Compound & Symmetry & System & Theory & Remark & Result \\
\hline
NiAl$_{2}$S$_{4}$ & R$\bar{3}$m & - & r2SCAN+rVV10 & - & maximum integrated spin magnetization within an atomic sphere 1.42 Bohr magnetons \\
TlHgAsS$_{3}$ & Cmce & - & r2SCAN+rVV10 and r2SCAN & - & electron Fröhlich coupling constant 1.61; electron polaron binding energy 33 meV; polaronic electron mass 0.66 m_0; mean longitudinal optical phonon energy 20 meV \\
SrMg$_{2}$Bi$_{2}$ & P$\bar{3}$m1 & - & HSE06+SOC & - & S (undoped, τ ∝ 1/DOS, 300 K) -820 μV/K; S (undoped, τ ∝ 1/DOS, 600 K) -422 μV/K; S (undoped, τ ∝ 1/DOS, 900 K) -255 μV/K \\
InGaSeTe & P3m1 & (0001)-plane biaxial strain: -1.5% & HSE06+D3 & - & lowest zone-center optical phonon frequency (negative if imaginary) 10.85 cm-1 \\
Mg3Zn3S2Se4 & P3m1 & - & PBEsol & - & static dielectric constant 8.5 \\
LaPd$_{2}$Sn$_{2}$(100) surface & C2/m & film thickness 8.4 Å & HSE06 & doubtful: it includes the strain energy of another functional's geometry & surface energy per unit area 1.11 J/m² \\
PuBr3-type DyCl$_{3}$ & - & electron transport & r2SCAN+SOC & - & Seebeck coefficient S at T = 900 K and doping concentration 1e+18 cm⁻³ -659 μV/K; Seebeck coefficient S at T = 900 K and doping concentration 1e+19 cm⁻³ -461 μV/K; Seebeck coefficient S at T = 900 K and doping concentration 1e+20 cm⁻³ -267 μV/K; Seebeck coefficient S at T = 900 K and doping concentration 1e+21 cm⁻³ -106 μV/K \\
β-Si3N4 & P63/m & B on N's site, site 2c at 1/3 2/3 0.25 & DD-RSH-CAM & - & trap level E$_{t}$ − E$_{v}$ (2−/1−) 5.63 eV; trap depth E$_{c}$ − E$_{t}$ (2−/1−) 1.28 eV \\
MnSi$_{2}$ & P6$_{4}$22 & - & optPBE-vdW & - & aggregate shear-wave velocity V$_{S}$ 4.289 km s⁻¹; Debye temperature from elastic wave velocities 621.7 K \\
ZnGa$_{2}$TeSe$_{3}$ & P1 & - & r2SCAN+rVV10 shifted to the HSE06 gap & - & real part of the refractive index at 589 nm with the electric field 38° off the a axis 2.95; index of refraction at 589 nm along a principal axis tilted 30° from b 2.96; refractive index (589 nm, 15° from c) 3.05 \\
14H-SiC & P3m1 & temperature: 600 K & r²SCAN & - & cubic-to-harmonic force ratio in percent at classical thermal displacements 14; percentage contribution of four-phonon processes to the scattering of heat-carrying phonons 3; off-diagonal contribution to lattice thermal conductivity in percent 2 \\
MgSnAsP & I2$_{1}$2$_{1}$2$_{1}$ & positive charge carriers (holes) & r2SCAN+SOC & - & Seebeck coefficient S at T = 900 K and doping concentration 1e+18 cm⁻³ 706 μV/K; Seebeck coefficient S at T = 900 K and doping concentration 1e+19 cm⁻³ 508 μV/K; Seebeck coefficient S at T = 900 K and doping concentration 1e+20 cm⁻³ 315 μV/K; Seebeck coefficient S at T = 900 K and doping concentration 1e+21 cm⁻³ 145 μV/K \\
amorphous In57Zn22Sn13Ga8 oxide & - & - & r2SCAN+rVV10 & a learned potential made the glass & ε$_{∞}$ 4.39; ε$_{s}$ 15.2 \\
SrCa$_{2}$PbSe$_{4}$ & P2/m & - & r2SCAN+rVV10 shifted to the HSE06 gap & - & photon energy at which the direct absorption coefficient reaches 1 μm⁻¹ 3.07 eV; computed blueshift of the absorption onset from the bandgap 0.22 eV; photon energy at which the direct absorption coefficient reaches 10 μm⁻¹ 3.60 eV; absorption coefficient at 589 nm from direct transitions 0.00 per μm; ideal solar cell efficiency for a 0.5 μm thick absorber with direct absorption only 3.8 % \\
chalcopyrite MgGeAs$_{2}$ & - & vacancy on the arsenic sublattice (V$_{\mathrm{As}}$) & HSE06 & - & emission FWHM at 300 K for electron capture in charge state 0 0.26 eV \\
BaZnGa & Cmce & - & r²SCAN & - & E$_{form}$ -0.37 eV/atom \\
MgPt$_{2}$Ge & Cmcm & - & r²SCAN & - & lightness (L*) 78; CIELAB a* 1; b* (CIELAB color) 2; metric chroma C*$_{ab}$ 2 \\
Co$_{2}$Ni$_{3}$Rh & C2/m & - & r²SCAN & - & N(E$_{F}$) 0.93 per eV per atom \\
SrMg2P2 & I4/mmm & - & HSE06 & - & unit cell dimension a 4.147 Å; c 13.10 Å; theoretical density 2.921 g cm⁻³; mean nearest-neighbor separation 2.738 Å; average distance between P and its 4 nearest neighbours 2.568 Å \\
Y3AsTe2 & Immm & - & r2SCAN+rVV10 & - & interband part of Im ε(ω) at a photon energy of 3 eV 5.2; interband part of Im ε(ω) at a photon energy of 5 eV 9.1 \\
Sn$_{3}$NbS$_{2}$Se$_{3}$ & P3m1 & - & rVV10 & - & lowest zone-center optical phonon frequency (negative if imaginary) 17.62 cm-1 \\
Ba$_{3}$CaRu$_{2}$O$_{9}$ & P6$_{3}$/mmc & - & r²SCAN & - & ab-plane hole mass 5.1 m_0; hole effective mass along the c axis 3.2 m_0 \\
CuIn$_{5}$S$_{8}$ & P$\bar{4}$2m & - & r²SCAN & - & E(VB) − E(VB−1) 0.00 eV \\
CsYSe$_{2}$ & P$\bar{3}$m1 & - & PET-OMAD-S+D3(BJ) (machine-learned potential) & without LO-TO splitting & top zone-centre optical mode 214 cm-1 \\